Computed values

Calculations on intermetallic Sc₅Cu₄Al (P4/mmm, no. 123) with r²SCAN yield a cell volume V of 174.5 Å³ and a number of formula units Z of 1. With PBEsol, we obtain for BiSb₃SeTe₅ (Imm2, no. 44) a unit cell volume of 605.0 Å³ and a number of formula units Z of 2. With PBEsol, we obtain for WPd2Au (R-3m) a unit cell volume (hexagonal axes, 12 atoms) of 184.6 Å³. Calculations on the strontium magnesium vanadium oxide SrMg₂V₂O₈ (I4₁cd, no. 110) with r²SCAN yield a cell volume V of 1264 Å³ and a number of atoms in the cell of 104. Calculations on Pb2SSe (R-3m) with LDA yield a unit-cell volume (hexagonal axes) of 313.4 Å³, a number of formula units Z of 3 and a volume per atom of 26.11 Å³. Calculations on Ge₇Si₄Sn₅ (P3m1, no. 156) with MACE-MPA-0 (machine-learned potential) yield a unit cell volume of 415.8 Å³, a number of formula units Z of 1 and a volume per atom of 25.99 Å³. With TPSS, we obtain for intermetallic TaNb₅ (Cmmm, no. 65) a cell volume of 217.2 Å³, a number of atoms in the cell of 12 and a volume per atom of 18.10 Å³. With r²SCAN, we obtain for TaSiP2 (Amm2) a volume of the unit cell of 125.2 Å³ and a number of atoms in the cell of 8. With HSE06, we obtain for the nickel copper germanide NiCu₆Ge (P4/mmm, no. 123) a unit-cell volume of 97.04 Å³ and a number of formula units Z of 1. Calculations on AuSb₂ (gold diantimonide) (Pnnm, no. 58) with r²SCAN yield a volume of the unit cell of 159.2 Å³ and a number of formula units Z of 2. With PBE, we obtain for Fe2Ir2Al (I4/mmm) a volume of the unit cell of 133.7 Å³, a number of atoms in the cell of 10 and a volume per atom of 13.37 Å³. With HSE06, we obtain for intermetallic MgPd₂Zn₂ (P3̄m1, no. 164) a volume of the conventional unit cell (5 atoms) of 85.00 Å³.